Within GGA-PBE, Ta4W4Os (C2/m) is found to have a cell volume (Z = 2) of 301.3 Å³ and a volume per atom of 16.74 Å³.
Within r²SCAN+SOC, Ga2Al5P4Bi3 (R3m) is found to have a cell volume (hexagonal axes, 42 atoms) of 1049 Å³.
Within r²SCAN, TaRuCoZn (F-43m) is found to have a cell volume of 217.1 Å³, a number of atoms in the cell of 16 and a volume per atom of 13.57 Å³.
Fe3PtNi4 (P4/mmm) was studied in EAM (force field), where its cell volume (Z = 1) equals 90.33 Å³ and its volume per atom equals 11.29 Å³.